Simulation summary

## Ta8Ru3Mg (space group P4/mmm)
r²SCAN+SOC results
heat of formation: -0.14 eV/atom

## CaLa2Nb2O9 (space group I4/mmm)
rMS-RPBEl results
remark: doubtful: it includes the strain energy of another functional's geometry
heat of formation: -2.92 eV/atom